Simulation summary

formula & space group & case & method & result \\
\hline
Sc2Ag5F12 & C2/m & - & r2SCAN & minimum Sc–F interatomic distance 2.04 Å; minimum Ag–F interatomic distance 2.08 Å \\
AuNi2PtSc4 & R-3m & (11-20) face, 9.1 Å thick film & r2SCAN+rVV10 & DOS within ~0.2 eV of EF 0.687 states/eV per atom \\
GaCr2C & R3m & (11-20) face, 7.1 Å thick film & PBEsol & mean NN distance 2.054 Å; slab thickness d between the centres of the outermost atoms 5.729 Å; separation of the closest pair of atoms 1.860 Å \\
Y2BiH3 & C2/m & - & r2SCAN shifted to the HSE06 gap & nb(589 nm) 3.08; principal refractive index at 589 nm (axis close to the bc-plane normal) 3.59; refractive index at 589 nm at 3° to the c axis 4.38 \\